Compound  Symmetry  Method  Remark  Net moment [μB per formula unit]
tetragonal V$_{8}$Si$_{9}$As$_{7}$  No. 99  r2SCAN meta-GGA  -  0.00
wurtzite CoO  P63mc  r²SCAN+U  -  0.00
NiAs-type CrTe  -  DFT (PBEsol)  -  3.40
cubic Co$_{3}$CrS$_{4}$ (cobalt chromium sulfide)  No. 215  r2SCAN meta-GGA  -  0.00
orthorhombic Zn$_{5}$CN$_{2}$  No. 21  r²SCAN+rVV10  -  0.00
orthorhombic Ni$_{5}$AgF$_{12}$ (nickel silver fluoride)  No. 65  PBE+U  another spin order may be lower  1.01
tetragonal Hf$_{5}$Fe$_{4}$Ir intermetallic  No. 123  r2SCAN meta-GGA  -  0.00
triclinic Cu$_{8}$Ga$_{7}$WO$_{16}$ (copper gallium tungsten oxide)  No. 1  r2SCAN meta-GGA  the magnetic order is undecided  2.38